Computed values

Within PBEsol, CaScCu₂Ge₂ (calcium scandium copper germanide) (space group P3̄m1) is found to have a unit cell volume of 106.3 Å³, a number of atoms in the cell of 6 and a volume per atom of 17.72 Å³.
Cu₂GeS₂Te (space group Cm) was studied in PBEsol, where its unit cell volume (12 atoms) equals 244.2 Å³.
Within r²SCAN, RhNiZn₂ intermetallic (space group P4/mmm) is found to have a unit cell volume (Z = 1) of 50.05 Å³.
Mg2CdZn2S5 (space group I-4m2) was studied in HSE06, where its unit cell volume (20 atoms) equals 441.7 Å³.
Ag₂AuSb₄ (silver gold antimonide) (space group C2/m) was studied in PBEsol, where its unit cell volume equals 338.3 Å³ and its number of atoms in the cell equals 14.
Ti₂V₂Ru intermetallic (space group R3̄m) was studied in r2SCAN+rVV10, where its unit cell volume (hexagonal axes, Z = 3) equals 214.4 Å³ and its volume per atom equals 14.29 Å³.
ordered Hf₀.₂₅Zr₀.₂₅Ti₀.₅N (space group Fmmm) was studied in MACE-MPA-0 (machine-learned potential), where its unit cell volume (32 atoms) equals 350.3 Å³.
ordered Si₀.₇₅Ge₀.₂₅ (space group Imm2) was studied in PBE, where its unit cell volume equals 340.1 Å³ and its number of atoms in the cell equals 16.
Within r²SCAN, WMo (space group Cm) is found to have a unit cell volume of 189.4 Å³ and a number of atoms in the cell of 12.
Within r2SCAN+rVV10, C₄H₄Mo₂N₂O₆ (space group Pbca) is found to have a unit cell volume of 786.2 Å³ and a number of atoms in the cell of 72.
AlGa₂PSe₃ (space group Cm) was studied in PET-MAD-S 1.6 (machine-learned potential), where its unit cell volume (14 atoms) equals 330.5 Å³.
BaRh₂Ge₂ (barium rhodium germanide) (space group I4/mmm) was studied in r²SCAN, where its unit cell volume (Z = 2) equals 214.0 Å³.
Within r²SCAN, CaSnO2(C2O4) (space group Cmmm) is found to have a unit cell volume of 1013 Å³ and a number of atoms in the cell of 80.
Within r²SCAN, MgSc2Se4 (space group P-42m) is found to have a unit cell volume (7 atoms) of 205.4 Å³.
Within r2SCAN+SOC, YPdLi₄ intermetallic (space group F4̄3m) is found to have a unit cell volume (24 atoms) of 417.1 Å³.
SrAuBi intermetallic (space group P6₃mc) was studied in r2SCAN+rVV10, where its unit cell volume equals 174.8 Å³, its number of formula units Z equals 2 and its volume per atom equals 29.14 Å³.
Within PBEsol, AlCo₂Ni₃TaTi (space group Pmm2) is found to have a unit cell volume of 96.67 Å³ and a number of atoms in the cell of 8.
MgScHf intermetallic (space group P3m1) was studied in optPBE-vdW, where its unit cell volume equals 69.58 Å³ and its number of formula units Z equals 1.
Within LDA, LuCoH6 (space group R-3m) is found to have a unit cell volume (hexagonal axes) of 156.6 Å³ and a number of formula units Z of 3.
AcInOSe₂ (space group P4/nmm) was studied in HSE06, where its unit cell volume equals 242.8 Å³ and its number of atoms in the cell equals 10.
Within PBEsol, ordered Al₀.₅In₀.₅P (space group P3m1) is found to have a unit cell volume (12 atoms) of 253.6 Å³.
ZrPd₂Cu intermetallic (space group I4/mmm) was studied in PET-MAD-S 1.6 (machine-learned potential), where its unit cell volume equals 123.4 Å³ and its number of formula units Z equals 2.
Within PET-OMat-S (machine-learned potential), BaSr₄Mg intermetallic (space group Amm2) is found to have a unit cell volume of 599.2 Å³ and a number of formula units Z of 2.
BeCd₃S₃Se (space group R3m) was studied in PBEsol, where its unit cell volume (hexagonal axes, Z = 3) equals 535.8 Å³.